Calculations on Ba21Al40 (space group P31m, no. 157) with r2SCAN yield a PDOS(E_F) of barium 5d orbitals per eV per atom of Ba of 0.44 and a PDOS(E_F) of aluminum 3p orbitals per eV per atom of Al of 0.28. Calculations on Ca2Pd5Ga4 (space group Fmmm, no. 69) with r2SCAN yield a PDOS(E_F) of calcium 3d orbitals per eV per atom of Ca of 0.23, a PDOS(E_F) of palladium 4d orbitals per eV per atom of Pd of 0.22, a PDOS(E_F) of gallium 4s orbitals per eV per atom of Ga of 0.062 and a PDOS(E_F) of gallium 4p orbitals per eV per atom of Ga of 0.52. Calculations on Y5Mg8Cu5 (space group Pmma, no. 51) with r2SCAN yield a PDOS(E_F) of yttrium 4d orbitals per eV per atom of Y of 1.45 and a PDOS(E_F) of copper 3d orbitals per eV per atom of Cu of 0.084. Calculations on Sc6Ge2As3Te (space group C2/m, no. 12) with r2SCAN yield a PDOS(E_F) of tellurium 5p orbitals per eV per atom of Te of 0.087.